DFT results

Within RPBE, Pb2GeTeSe2(11-20) surface (P3m1, trigonal) (remark: relaxed again to a volume 10% larger than its try's) is found to have an adsorption energy of H by RPBE of 0.76 eV.